- Cs2BaCu2Cl6 (C2/m): r²SCAN+rVV10 nearest neighbours (Cu–Cl) 2.22 Å, nearest neighbours (Ba–Cl) 3.00 Å, nearest neighbours (Cs–Cl) 3.44 Å
- MnMo₄V₅ (P4/mmm): r²SCAN nearest neighbours (V–Mn) 2.63 Å, nearest neighbours (V–Mo) 2.63 Å
- AlPd₃Ba₃ (Cmcm): r²SCAN nearest neighbours (Pd–Al) 2.58 Å, nearest neighbours (Pd–Pd) 2.80 Å, nearest neighbours (Ba–Pd) 3.14 Å
- NpY₂Tl₃S₆ (C2/m): r²SCAN+rVV10 nearest neighbours (Y–S) 2.75 Å, nearest neighbours (Np–S) 2.80 Å, nearest neighbours (Tl–S) 3.19 Å
- Ga₅PtLa (P4/mmm): r²SCAN nearest neighbours (Pt–Ga) 2.60 Å, nearest neighbours (Ga–Ga) 2.71 Å, nearest neighbours (La–Ga) 3.10 Å
- Ga₄Ag₈Ca (I4/mmm): r²SCAN nearest neighbours (Ga–Ga) 2.65 Å, nearest neighbours (Ag–Ga) 2.70 Å, nearest neighbours (Ag–Ag) 2.83 Å, nearest neighbours (Ca–Ag) 3.26 Å
- Rh₃V₂MgSb₃ (Cc): r²SCAN nearest neighbours (V–Rh) 2.49 Å, nearest neighbours (Rh–Sb) 2.56 Å, nearest neighbours (Mg–Rh) 2.73 Å
- PdPbF₄ (I4/mcm): r²SCAN nearest neighbours (Pd–F) 1.99 Å, nearest neighbours (Pb–F) 2.55 Å
- C₁₅H₁₈N₂O₂S (P1̄): r²SCAN+rVV10 nearest neighbours (H–N) 1.03 Å, nearest neighbours (C–H) 1.08 Å, nearest neighbours (C–N) 1.33 Å, nearest neighbours (C–C) 1.37 Å, nearest neighbours (O–S) 1.45 Å
- Rb2NiRhF6 (I4/mmm): r²SCAN+U nearest neighbours (Ni–F) 2.00 Å, nearest neighbours (Rh–F) 2.02 Å, nearest neighbours (Rb–F) 2.93 Å
- La₁₀Si₈N₃ (P6̄2m): r²SCAN nearest neighbours (Si–Si) 2.36 Å, nearest neighbours (La–N) 2.40 Å, nearest neighbours (La–Si) 3.11 Å
- InNaTe₂ (I4/mcm): r²SCAN+rVV10 nearest neighbours (In–Te) 2.82 Å, nearest neighbours (Na–Te) 3.52 Å
- SnAu₆CuSr₂ (C2/m): r²SCAN nearest neighbours (Cu–Au) 2.57 Å, nearest neighbours (Au–Sn) 2.74 Å, nearest neighbours (Sr–Au) 3.24 Å
- OsK₂O₂Br₄ (I4/mmm): r²SCAN+rVV10 nearest neighbours (Os–O) 1.73 Å, nearest neighbours (Os–Br) 2.56 Å, nearest neighbours (K–Br) 3.37 Å
- Sc₅Sb₄As (I4/mmm): r²SCAN nearest neighbours (Sc–As) 2.72 Å, nearest neighbours (Sc–Sb) 2.88 Å
- SnTlRbSe₃ (C2/m): r²SCAN+rVV10 nearest neighbours (Sn–Se) 2.47 Å, nearest neighbours (Tl–Se) 3.30 Å, nearest neighbours (Rb–Se) 3.31 Å
- CaAgGa (Pnma): r²SCAN nearest neighbours (Ag–Ga) 2.67 Å, nearest neighbours (Ca–Ag) 3.14 Å
- CrMoAs₂ (Imm2): r²SCAN nearest neighbours (Cr–As) 2.50 Å, nearest neighbours (Mo–As) 2.53 Å
- Ga₂PdRh₄Sc (P4/mmm): r²SCAN nearest neighbours (Rh–Ga) 2.64 Å, nearest neighbours (Rh–Pd) 2.64 Å, nearest neighbours (Sc–Rh) 2.67 Å
- Os₃Ca₂B₅ (C2): r²SCAN nearest neighbours (B–B) 1.66 Å, nearest neighbours (Os–B) 1.95 Å, nearest neighbours (Ca–B) 2.70 Å
- Nb₂Fe₄O₉ (Cc): r²SCAN+U nearest neighbours (Nb–O) 1.88 Å, nearest neighbours (Fe–O) 1.99 Å
- HfCaLi₂Se₄ (P2/m): r²SCAN nearest neighbours (Hf–Se) 2.66 Å, nearest neighbours (Li–Se) 2.72 Å, nearest neighbours (Ca–Se) 2.87 Å
- AlAuTm (Pnma): r²SCAN nearest neighbours (Au–Al) 2.59 Å, nearest neighbours (Tm–Au) 2.98 Å
- C3H10N9NaO5 (Pc): r²SCAN+rVV10 nearest neighbours (O–H) 0.97 Å, nearest neighbours (N–H) 1.04 Å, nearest neighbours (C–N) 1.29 Å, nearest neighbours (N–N) 1.30 Å, nearest neighbours (Na–O) 2.30 Å
- PdCrF6 (P-1): r²SCAN+U nearest neighbours (Cr–F) 1.87 Å, nearest neighbours (Pd–F) 1.98 Å
- SnNpRb₂Te₄ (P2/m): r²SCAN+rVV10 nearest neighbours (Np–Te) 3.04 Å, nearest neighbours (Sn–Te) 3.16 Å, nearest neighbours (Rb–Te) 3.59 Å
- In₂Sr₅Ba₅ (C2/m): r²SCAN nearest neighbours (Sr–In) 3.50 Å, nearest neighbours (Ba–In) 3.69 Å, nearest neighbours (Ba–Sr) 3.76 Å, nearest neighbours (Ba–Ba) 4.00 Å
- AuGeTe (Pca21): r²SCAN nearest neighbours (Au–Ge) 2.59 Å, nearest neighbours (Ge–Te) 2.72 Å
- Ir₃Y₂Ge₅ (Cmc2₁): r²SCAN nearest neighbours (Ir–Ge) 2.44 Å, nearest neighbours (Y–Ir) 2.81 Å, nearest neighbours (Y–Ge) 2.91 Å
- Ga₂InTe₃ (C2/m): r²SCAN+rVV10 nearest neighbours (Ga–Ga) 2.43 Å, nearest neighbours (In–Ga) 2.60 Å, nearest neighbours (Ga–Te) 2.66 Å
- TaNd₃O₇ (Cmcm): r²SCAN nearest neighbours (Ta–O) 1.98 Å, nearest neighbours (Nd–O) 2.30 Å
- Ca₅Ge₂N₆ (C2/m): r²SCAN nearest neighbours (Ge–N) 1.84 Å, nearest neighbours (Ca–N) 2.31 Å